With DFT-r2SCAN, we obtain for monoclinic BeLiBO3 (space group Cc) a unit cell volume of 169.2 Å³, a number of atoms in the cell of 24 and a volume per atom of 7.050 Å³.
With rVV10, we obtain for monoclinic ScYS3 (space group C2/m) a unit cell volume (20 atoms) of 472.3 Å³.
With DFT-PBEsol, we obtain for tetragonal TaHfC2 (space group P4/mmm) a unit cell volume (4 atoms) of 46.04 Å³.
With DFT-PBE, we obtain for HfSiO4 (space group P-3m1) a unit cell volume (Z = 2) of 272.0 Å³ and a volume per atom of 22.66 Å³.